DFT results

Calculations on Rb2TlGe3F9 [P3m1, No. 156] with DFT (r2SCAN) yield a unit cell volume of 294.0 Å³ and a number of formula units Z of 1.
Calculations on rock-salt indium phosphide [Fm-3m, No. 225] with TM yield a unit cell volume (Z = 4) of 162.1 Å³ and a volume per atom of 20.26 Å³.
With Stillinger-Weber (force field), we obtain for Zn2Cd2SeTe3 [C2, No. 5] a unit cell volume of 471.3 Å³ and a number of atoms in the cell of 16.
Calculations on Au2TeSe [Cm, No. 8] with r2SCAN+D4 yield a unit cell volume of 203.5 Å³ and a number of atoms in the cell of 8.